When the (010) surface of CsTbMgTe3 (space group Cmcm) (atoms: as cut, against: Si) is calculated with r²SCAN+rVV10 (remark: 4f levels left out), the surface ionization energy (IE) calculated with a semilocal XC functional is 2.54 eV, the surface χ (semilocal DFT) is 0.56 eV, the CBO relative to Si (non-hybrid DFT) is 4.01 eV, the energy barrier for hole transfer from silicon with no hybrid-functional correction is -2.77 eV and the limiting carrier injection barrier from silicon without a hybrid functional is -2.77 eV.
When a (001)-oriented CsSmCdTe3 surface (space group Cmcm, no. 63) is calculated with r²SCAN+rVV10 (remark: 4f levels left out), the surface ionization energy (IE) calculated with a semilocal XC functional is 4.43 eV and the surface χ (semilocal DFT) is 2.80 eV.
When a (110)-oriented Cs2AgScF6 surface (space group Fm-3m, no. 225) (against: InP) is calculated with r²SCAN+rVV10 (remark: about 1.6 eV less on a face of like energy), the surface ionization energy (IE) calculated with a semilocal XC functional is 6.30 eV and the surface χ (semilocal DFT) is 2.09 eV.
When a (10-10)-oriented La3Ga5SnO14 surface (space group P321, no. 150) (atoms: as cut) is calculated with r²SCAN+rVV10 (remark: from the mean of two faces 0.6 eV apart), the surface ionization energy (IE) calculated with a semilocal XC functional is 6.62 eV and the surface χ (semilocal DFT) is 2.52 eV.
We ran r²SCAN on a (10-1)-oriented Mg5ZnO6 surface (space group C2/m, no. 12) (atoms: as cut) and found that its surface ionization energy (IE) calculated with a semilocal XC functional is 4.76 eV and its surface χ (semilocal DFT) is 0.26 eV.
When a (001)-oriented Sr4ScAlO6Cl2 surface (space group Pmma, no. 51) is calculated with r²SCAN+rVV10, the surface ionization energy (IE) calculated with a semilocal XC functional is 6.06 eV and the surface χ (semilocal DFT) is 1.68 eV.
We ran r²SCAN+rVV10 on a (01-12)-oriented Li4Hf3S8 surface (space group R-3m, no. 166) (against: Si) (remark: from the mean of two faces 0.6 eV apart) and found that its surface ionization energy (IE) calculated with a semilocal XC functional is 6.03 eV and its surface χ (semilocal DFT) is 4.45 eV.